Calculated properties

Task: estimate the MACE-MPA-0 (machine-learned potential) result for Zn2Sn3O8 (zinc tin oxide) [#12].
Answer: volume of the conventional unit cell (Z = 2) 335.7 Å³ and volume per atom 12.91 Å³